{"formula": "Hg2SSe", "sg": "P3m1", "xc": "Stillinger-Weber (force field)", "unit cell volume [Å³]": 106.3, "number of formula units Z": 1, "volume per atom [Å³]": 26.57}
{"formula": "TiMo3", "sg": "Immm", "xc": "r²SCAN", "unit cell volume [Å³]": 124.9, "number of atoms in the cell": 8}